HSE12 predicts that SrGe2Te3 [No. 164] has an elastic Debye temperature θD of 254.3 K.
PET-OMat-S (machine-learned potential) gives Ce2IrPtSi2 (cerium iridium platinum silicide) [No. 44] (1/1 superlattice) an elastic Debye temperature θD of 195.1 K.
MACE-MPA-0 (machine-learned potential) predicts that Zn3HgS3Se [Amm2] has an elastic Debye temperature θD of 258.3 K.
PBEsol predicts that Ca2ZnO3 (calcium zinc oxide) [No. 12] has an elastic Debye temperature θD of 505.4 K.
PBEsol predicts that CGe13 [I-4m2] has an elastic Debye temperature θD of 354.0 K.
HSE06 gives Y2Ir2Cu intermetallic [No. 71] an elastic Debye temperature θD of 239.7 K.
LDA gives CuLi4NI2 [No. 71] an elastic Debye temperature θD of 259.0 K.
HSE06 gives Ba2SrAg intermetallic [No. 99] an elastic Debye temperature θD of 128.4 K.
r2SCAN predicts that Mo3Ir4Co [Cmm2] has an elastic Debye temperature θD of 398.4 K.
PBEsol predicts that Ru2CuAl3 intermetallic [No. 65] has an elastic Debye temperature θD of 525.3 K.
PBEsol predicts that ordered Rb0.5Cs0.5ScSe2 [No. 187] has an elastic Debye temperature θD of 255.7 K.
SOGGA11 gives Ca2PdH4 [I4/mmm] an elastic Debye temperature θD of 407.8 K.
PBEsol predicts that RuN2 (ruthenium nitride) [No. 58] has an elastic Debye temperature θD of 769.1 K.
PBEsol gives CaSrAsBr [No. 160] an elastic Debye temperature θD of 234.4 K.
PET-OMat-S (machine-learned potential) gives In4GaAs5 [Imm2] an elastic Debye temperature θD of 245.9 K.
PBEsol predicts that La7GaO12 (lanthanum gallium oxide) [No. 1] has an elastic Debye temperature θD of 329.5 K.
PBEsol gives Cs2Na2STe [P4mm] an elastic Debye temperature θD of 161.8 K.
PBEsol predicts that Ti2N2O [No. 36] has an elastic Debye temperature θD of 415.4 K.